Computed values

With r²SCAN, we obtain for Ta6W5Al (Immm) a hyperbolic window width of 0.00 eV and an average interband contribution to Im(ε) in the 800–2500 nm range of 44.

Calculations on Ce2Ni5Zn2 (R-3m, No. 166) with r²SCAN yield a hyperbolic window width of 0.00 eV and an average interband contribution to Im(ε) in the 800–2500 nm range of 54.

Calculations on Zr4ZnP (P4/mcc, No. 124) with r²SCAN yield a hyperbolic window width of 0.00 eV and an average interband contribution to Im(ε) in the 800–2500 nm range of 43.

Calculations on LaRhAgGa2 (P4/nmm, No. 129) with r²SCAN yield a hyperbolic window width of 0.00 eV and an average interband contribution to Im(ε) in the 800–2500 nm range of 39.

Calculations on Mg2Pt4Al3 (Cmce, No. 64) with r²SCAN yield a hyperbolic window width of 0.00 eV and an average interband contribution to Im(ε) in the 800–2500 nm range of 55.

With r²SCAN, we obtain for Y3MgRhPt2Zn2 (Amm2, No. 38) a hyperbolic window width of 0.00 eV and an average interband contribution to Im(ε) in the 800–2500 nm range of 44.

Calculations on La4Pt2Au (I41/amd) with r²SCAN yield a hyperbolic window width of 0.00 eV and an average interband contribution to Im(ε) in the 800–2500 nm range of 43.

With r²SCAN, we obtain for ordered ZnGa1.5Al0.5 (P2_1/m, No. 11) a hyperbolic window width of 0.00 eV and an average interband contribution to Im(ε) in the 800–2500 nm range of 71.

Calculations on BaMg2PtGe (I4mm, No. 107) with r²SCAN yield a hyperbolic window width of 0.00 eV and an average interband contribution to Im(ε) in the 800–2500 nm range of 17.

Calculations on PtAlO2 (R-3m, No. 166) with r²SCAN yield a hyperbolic window width of 1.48 eV and an average interband contribution to Im(ε) in the 800–2500 nm range of 7.4.

Calculations on Y3Pd7Ge4 (C2/m, No. 12) with r²SCAN yield a hyperbolic window width of 0.00 eV and an average interband contribution to Im(ε) in the 800–2500 nm range of 40.

With r²SCAN, we obtain for Nb2AuC (R3m) a hyperbolic window width of 0.00 eV and an average interband contribution to Im(ε) in the 800–2500 nm range of 32.

With r²SCAN, we obtain for Ca2Zn5Al3 (Ibam, No. 72) a hyperbolic window width of 0.00 eV and an average interband contribution to Im(ε) in the 800–2500 nm range of 23.

Calculations on AuBiSb2 (C2/m, No. 12) with r²SCAN+rVV10 yield a hyperbolic window width of 0.00 eV and an average interband contribution to Im(ε) in the 800–2500 nm range of 69.

With r²SCAN, we obtain for NbNi6Al (P-6m2) a hyperbolic window width of 0.00 eV and an average interband contribution to Im(ε) in the 800–2500 nm range of 54.

With r²SCAN, we obtain for La2PdGa8 (P4/mmm, No. 123) a hyperbolic window width of 0.00 eV and an average interband contribution to Im(ε) in the 800–2500 nm range of 50.

Calculations on Pd2Pt3Zn2 (C2/m, No. 12) with r²SCAN yield a hyperbolic window width of 0.00 eV and an average interband contribution to Im(ε) in the 800–2500 nm range of 59.

Calculations on Sc2PdSn (P2_1/m, No. 11) with r²SCAN yield a hyperbolic window width of 0.00 eV and an average interband contribution to Im(ε) in the 800–2500 nm range of 38.

Calculations on ScMg2Pd3 (Cmmm, No. 65) with r²SCAN yield a hyperbolic window width of 0.00 eV and an average interband contribution to Im(ε) in the 800–2500 nm range of 32.

With r²SCAN, we obtain for CaPt2Sn (P6_3/mmc, No. 194) a hyperbolic window width of 0.00 eV and an average interband contribution to Im(ε) in the 800–2500 nm range of 27.

With r²SCAN, we obtain for CaMg2Cu2Sn2 (R-3m, No. 166) a hyperbolic window width of 0.03 eV and an average interband contribution to Im(ε) in the 800–2500 nm range of 5.4.

With r²SCAN, we obtain for Ca2Pt2In3 (C2/m, No. 12) a hyperbolic window width of 0.00 eV and an average interband contribution to Im(ε) in the 800–2500 nm range of 33.

With r²SCAN, we obtain for Ca2Cu6Ge5 (I4/mmm) a hyperbolic window width of 0.00 eV and an average interband contribution to Im(ε) in the 800–2500 nm range of 32.

With r²SCAN, we obtain for Ni4In2N (I4/mmm, No. 139) a hyperbolic window width of 0.00 eV and an average interband contribution to Im(ε) in the 800–2500 nm range of 31.